First-principles data

SrNbF7 (space group P21/m) was studied in r²SCAN shifted to the HSE06 gap, where its refractive index n (λ → ∞) equals 1.59, its optical dielectric constant equals 2.54, its index of refraction at 589 nm equals 1.61, its Δn(λ → ∞) equals 0.014, its Δn(589 nm) equals 0.014 and its Abbe value equals 64.
The titanium self-interstitial in layered perovskite La2Ti2O7 (space group P21, no. 4) was studied in r²SCAN with HSE06 band edges (remark: further charges may be stable), where its unpaired-spin count for q = +4 equals 0.00, its unpaired-spin count for q = +3 equals 1 and its unpaired-spin count for q = +2 equals 0.00.